First-principles data

Calculations on Sn2PaLi3Se6 (space group C2/m) with r²SCAN yield a distance to the next valence band of 1.03 eV.